First-principles data

1. Rh2Al3 (P-3m1), (0001) surface, 10.2 Å film: PBEsol+DMFT electronic heat capacity coefficient γ 5.805 mJ/(mol K²)
2. NiTaSi (No. 166): PBEsol+DMFT electronic heat capacity coefficient γ 3.843 mJ/(mol K²)
3. Ru<sub>3</sub>Nb<sub>2</sub>Mg (No. 123): PBEsol+DMFT electronic heat capacity coefficient γ 5.526 mJ/(mol K²)
4. Al<sub>4</sub>Ni<sub>2</sub>CoZr (No. 123): PBEsol+DMFT electronic heat capacity coefficient γ 13.688 mJ/(mol K²)